Calculated properties

Compound	Symmetry	Case	Method	Median free path (heat carriers) [nm]	Median speed (heat carriers) [km/s]	Median lifetime (heat carriers) [ps]
cubic ZrBa$_6$S$_8$	Fm$\bar{3}$m	temp. 600 K	r²SCAN+rVV10	39	2.1	12